Computed values

Crystal; Symmetry; Case; Method; Remark; Result
matlockite-type BaClF(101) surface; P4/nmm; Cl-terminated, with F beneath; r²SCAN; -; Cl surface-atom displacement along the outward normal, referenced to the slab center -0.16 angstrom
Hf3Ni7As4; C2/m; -; r²SCAN; -; "mean atoms-in-molecules (AIM) basin volume for Hf 13.1 Å3; mean atoms-in-molecules (AIM) basin volume for Ni 12.0 Å3; mean atoms-in-molecules (AIM) basin volume for As 17.1 Å3"
α-TcCl3; -; -; r2SCAN+rVV10 shifted to the HSE06 gap; -; n (E ∥ c, λ = 589 nm) 2.69
Nb5Ge3; I4/mcm; at 5 gigapascals; GGA-PBEsol; -; V/N 16 A^3/atom
CdGaBiTe; R3m; -; PET-OMAD-S (machine-learned potential); -; V/N 33 A^3/atom
Mo2CrB2; Immm; -; r²SCAN; -; "magnitude of C_Q(Cr) 9.92 MHz; frequency of the uppermost Cr NQR line 5.24 MHz; zz component of the B electric-field-gradient tensor in its principal axis system -0.23 ×10²¹ V/m²; EFG asymmetry parameter η at the B site 0.33; magnitude of C_Q(B) 0.229 MHz; frequency of the uppermost B NQR line 0.117 MHz"
Zr6In2N; Fm-3m; O on the N site, 1 of 4 replaced; GGA-PBEsol; -; density of states N(E) averaged over approximately E_F ± 0.4 eV 0.955 states/eV per atom
MgGa2SnN4; Pmn21; -; rev-vdW-DF2; -; heat of formation -0.5 eV per atom
Rb2CoCl5; P2/m; -; r2SCAN+U+rVV10; -; heat of formation -1.5 eV per atom
AgAl(SO4)2; C2/m; electrons in the conduction band; r2SCAN + SOC; -; "peak thermoelectric power factor per relaxation time at 300 K 3.2 ×10¹⁰ W/(m K² s); peak thermoelectric power factor per relaxation time at 600 K 8.7 ×10¹⁰ W/(m K² s); peak thermoelectric power factor per relaxation time at 900 K 15 ×10¹⁰ W/(m K² s)"
USi3; Pm-3m; -; r²SCAN; -; U-projected spin moment magnitude from a calculation with spin-orbit coupling 0.72 μB
TbCu4In; F-43m; -; r²SCAN; -; "interband contribution to ε_2 at 3 eV 12; interband contribution to ε_2 at 5 eV 7.8"
kesterite Cu2BeSnSe4; -; -; r²SCAN; -; "linear pressure coefficient of E_g 45.1 meV/GPa; calculated slope of E_g versus the natural logarithm of volume -3.06 eV; calculated change in the smallest direct energy gap per unit volumetric strain -3.06 eV; incompressibility K 68.0 GPa"
Ta6VAl; Pm-3; -; r²SCAN; -; "reflectance (λ = 450 nm) 58 %; reflectance (λ = 550 nm) 59 %; reflectance (λ = 633 nm) 62 %; reflectance (λ = 650 nm) 62 %"
Si2Se3; Pnma; -; r2SCAN+rVV10; -; heat of formation -0.2 eV per atom
Fe–Co–Nb glass (51 at.% Fe, 36 at.% Co and 13 at.% Nb); -; -; r²SCAN; "a learned potential made the glass; some cells are partly ordered"; "specific heat capacity in the harmonic approximation at 100 K 0.228 kJ/(kg K); specific heat capacity in the harmonic approximation at 150 K 0.303 kJ/(kg K); specific heat capacity in the harmonic approximation at 200 K 0.341 kJ/(kg K); specific heat capacity in the harmonic approximation at 250 K 0.361 kJ/(kg K); specific heat capacity in the harmonic approximation at 300 K 0.373 kJ/(kg K); specific heat capacity in the harmonic approximation at 400 K 0.386 kJ/(kg K)"
F-43m BeSe(110) on P-4m2 AlInAs2(100) [zincblende (110)]; -; -; r2SCAN+rVV10; -; "ideal work of separation 0.25 J/m2; smallest cross-interface atomic separation 2.25 angstrom; interfacial dipole -0.21 eV"
interface between crystalline HfMoC2 and a-HfO2, with 2 interfacial O atoms per nm²; -; -; r²SCAN; a learned potential made the glass; "electrode work function (WF) after interface cleavage 4.806 eV; work of adhesion W_ad for rigid separation 3.311 J/m2"
Cu3Te4Cl4; Cmce; -; HSE06; -; calculated band gap E_g 1.1 eV
monolayer GeSe on Al(100); -; -; r2SCAN+rVV10 with HSE06 band edges; this method failed a lab check: a barrier's change between two contacts, against spectra; "n-type Schottky barrier 0.784 eV; p-type Schottky barrier 1.09 eV"
CaZnAsI; R-3m; -; HSE06; -; calculated single-layer band gap 1.51 eV
YScRu; P-62m; -; r²SCAN; -; heat of formation -0.4 eV per atom
Y2Ge3S3Br3; P-31m; -; r²SCAN; -; "shear modulus 8 GPa; modulus of elasticity 21 GPa"
Pm(0001) [P63/mmc] grown on RuAs2(101) [Pnnm], coincidence cell 2; -; -; r2SCAN+rVV10; this method failed a lab check: work of separation; ideal work of separation 3.32 J/m2
Co4Ni; Immm; -; PBEsol+DMFT; -; "largest long-lived d-shell local moment in the paramagnetic state 0.910 μB; largest instantaneous d-electron local moment 1.652 μB; quasiparticle mass enhancement 2.378"
ordered MgS0.5Te0.5; R3m; biaxially strained by +3% in the (0001) plane; r²SCAN; -; "unit-cell parameter a 4.397 angstrom; unit cell dimension c 20.66 angstrom; volumetric mass density 2.999 g/cc; average nearest-neighbor distance ⟨d_NN⟩ 2.561 angstrom; shortest Te–neighbor distance in the first coordination shell 2.749 angstrom; distance from Te to its farthest first-shell neighbor 2.792 angstrom"
MgV4S8; F-43m; at 300 K; r²SCAN; -; "percentage ratio of third-order to harmonic forces under classical thermal sampling 16; percentage contribution of four-phonon processes to the scattering of heat-carrying phonons 3; coherence contribution to lattice thermal conductivity in percent 2"
CaBi2Te4; R-3m; -; r2SCAN+rVV10; -; "vib. free energy (50 K) 16 meV per atom; vib. free energy (100 K) 8 meV per atom; vib. free energy (200 K) -24 meV per atom; vib. free energy (298 K) -68 meV per atom; vib. free energy (600 K) -246 meV per atom; vib. free energy (1000 K) -542 meV per atom"
GeTe(110) [Fm-3m] grown on InOF(101) [Fddd]; -; -; r2SCAN+rVV10; -; "ideal work of separation 0.65 J/m2; smallest cross-interface atomic separation 1.97 angstrom; interfacial dipole -0.03 eV"
Nb2C(100) [Pnma] grown on BAsO4(100) [I-4]; -; -; r2SCAN+rVV10; -; "smallest cross-interface atomic separation 1.95 angstrom; interfacial dipole -2.87 eV"
Cd4Se3O; Cm; -; MACE-MPA-0 (machine-learned potential); -; heat of formation -0.7 eV per atom
HfP2Se6; Fdd2; -; r2SCAN+rVV10; -; "elastic stiffness constant C11 18.9 GPa; elastic stiffness constant C12 8.3 GPa; elastic stiffness constant C13 2.4 GPa; elastic stiffness constant C22 19.9 GPa; elastic stiffness constant C23 11.3 GPa; elastic stiffness constant C33 43.2 GPa"